First-principles data

D019 Ti3In (P63/mmc) (+1% uniaxial strain along [1-100]) was studied in r2SCAN, where its mean ε_trans equals -0.309 %.
tetragonal FeGa4Al (I4/mcm) (+1% uniaxial strain parallel to [110]) was studied in PBEsol, where its mean ε_trans equals -0.246 %.
Within r2SCAN+D3(BJ), rhombohedral Sb4Se3 (R-3m) (-1% uniaxial strain parallel to [1-100]) is found to have a mean ε_trans of 0.407 %.
tetragonal Ga5Al2Sb7 (I-4m2) (-1.2% uniaxial strain parallel to [001]) was studied in HSE06, where its mean ε_trans equals 0.385 %.
HfSnS2Se2 (Cm) (-4.5% uniaxial strain along [001]) was studied in r2SCAN+D3(BJ), where its mean ε_trans equals 1.146 %.
trigonal GaAl3AsSb3 (P3m1) (-1.2% uniaxial strain parallel to [0001]) was studied in r2SCAN, where its mean ε_trans equals 0.233 %.
trigonal TiPt2Se4Te2 (P-3m1) (+2% uniaxial strain parallel to [11-20]) was studied in r2SCAN+D3(BJ), where its mean ε_trans equals -0.759 %.
Within r2SCAN, tetragonal Nb4W5 (I4/mmm) (+3.6% uniaxial strain parallel to [110]) is found to have a mean ε_trans of -1.154 %.
rhombohedral Ir3Co4 (R3m) (+1% uniaxial strain parallel to [1-100]) was studied in PBEsol, where its mean ε_trans equals -0.237 %.
Within HSE06, tetragonal MnZn2CoSe4 (P-42m) (-0.75% uniaxial strain parallel to [001]) is found to have a mean ε_trans of 0.168 %.
trigonal TaW3SSe7 (P3m1) (-1.5% uniaxial strain parallel to [11-20]) was studied in r2SCAN+D3(BJ), where its mean ε_trans equals 0.280 %.